At the DFT-r2SCAN level, the (331) surface of β1-Cu3Al (space group Fm-3m) shows a γ_surf of 1.73 J m-2.
At the PET-MAD-S 1.6 (machine-learned potential) level, the (11-20) surface of Sc4C2SbTe (space group P-6m2) (5.2 Å film) shows a γ_surf of 1.37 J m-2.
According to DFT-PBEsol, the AlAuTa2 (110) surface (space group P4/mmm) (4.0 Å film) has a γ_surf of 2.13 J m-2.
At the DFT-HSE06 level, the AgCoY2 (110) surface (space group P4/mmm) (9.5 Å film) (remark: doubtful: it includes the strain energy of another functional's geometry) shows a γ_surf of 1.19 J m-2.
According to r2SCAN+rVV10, the Ge8Sn (11-20) surface (space group P-3) has a γ_surf of 1.20 J m-2.
At the DFT-PBEsol level, the Ni2Pd4Y (131) surface (space group Cmmm) shows a γ_surf of 1.89 J m-2.
At the DFT-r2SCAN level, the BCuS2 (031) surface (space group C222) shows a γ_surf of 0.40 J m-2.
According to r2SCAN+rVV10, the F5RbSi (112) surface (space group Cm) has a γ_surf of 0.14 J m-2.
At the DFT-r2SCAN level, the Al9BaIr (11-20) surface (space group P6_3/mmc) (terminated by Al over 2 Al) shows a γ_surf of 1.00 J m-2.
According to DFT-r2SCAN, the Ga2NiY (021) surface (space group Cmcm) (terminated by Y over Ga) has a γ_surf of 1.45 J m-2.
At the DFT-r2SCAN level, the LiNiTb4 (100) surface (space group P4/mcc) (another cut) shows a γ_surf of 0.68 J m-2.
At the r2SCAN+rVV10 level, the CuInS4Sn thiospinel (001) surface (space group Imma) shows a γ_surf of 0.56 J m-2.